According to r²SCAN, Mg2Be4CN2F2 (#139) has a total magnetic moment of 0.00 μB per formula unit.
According to HSE06, CsSbF6 (#148) has a total magnetic moment per formula unit of 0.00 μB.
At the r²SCAN level, barium nickel carbide (BaNiC2) (#38) shows a total magnetic moment of 0.00 μB per formula unit.
According to r2SCAN+rVV10, lithium mercury tin selenide (Li2HgSnSe4) (#121) has a net moment per formula unit of 0.00 μB.
At the HISS level, Fe4IrPd3 (P4/mmm) (remark: another spin order may be lower) shows a magnetic moment of 15.40 μB per formula unit.
At the r2SCAN+rVV10 level, Pr2C2S (#15) (remark: 4f moments left out) shows a total magnetic moment per formula unit of 0.00 μB.
At the vdW-DF-cx level, the Zr-Mn-Bi compound Zr6MnBi2 (#189) shows a total magnetic moment of 0.30 μB per formula unit.
According to PBEsol, Mg2Ti2CO3 (#166) has a total magnetic moment per formula unit of 0.00 μB.